Task: estimate the r²SCAN result for Ge9Sn (P21, no. 4).
Answer: net magnetic moment per formula unit 0.00 μB

Q: What does r²SCAN give for AsF6Na (Fm-3m, no. 225)?
A: The net magnetic moment per formula unit is 0.00 μB.

Q: What does r2SCAN+U give for CuCo3O4 (I-42m)?
A: The net magnetic moment per formula unit is 0.00 μB.

Task: estimate the r²SCAN result for GaNi9Sr2 (Cmmm, no. 65).
Answer: net magnetic moment per formula unit 3.19 μB

Q: What does r²SCAN give for cubic Cl3CsMn?
A: The net magnetic moment per formula unit is 0.00 μB.

Task: estimate the r²SCAN result for CaMg5As4 (P-3m1).
Answer: net magnetic moment per formula unit 0.00 μB

Q: What does RPBE give for C14 Fe2Ta?
A: The net magnetic moment per formula unit is 2.26 μB.

Q: What does r²SCAN give for CoZn (P4/mmm, no. 123)?
A: The net magnetic moment per formula unit is 0.00 μB.

Task: estimate the r²SCAN result for MgNi4Sb2 (I4/mcm, no. 140).
Answer: net magnetic moment per formula unit 0.00 μB

Q: What does r2SCAN+rVV10 give for Nd2HgO4 (C2/m) (remark: 4f moments left out)?
A: The net magnetic moment per formula unit is 0.00 μB.

Q: What does r²SCAN give for RbS2Tb (R-3m, no. 166) (remark: 4f moments left out)?
A: The net magnetic moment per formula unit is 0.00 μB.

Q: What does r²SCAN give for AlB3Co8 (P422, no. 89) (remark: another spin order may be lower)?
A: The net magnetic moment per formula unit is 10.94 μB.

Q: What does r2SCAN+rVV10 give for Rb3S6ScU2 (C2/m, no. 12)?
A: The net magnetic moment per formula unit is 6.0 μB.

Q: What does r²SCAN give for CaAl2S4 (P-3m1)?
A: The net magnetic moment per formula unit is 0.00 μB.

Task: estimate the HSE06 result for La2FeO4 (Fmmm) (remark: another spin order may be lower).
Answer: net magnetic moment per formula unit 3.96 μB

Q: What does r²SCAN give for Mn3Pd12As (P4/mmm)?
A: The net magnetic moment per formula unit is 14.91 μB.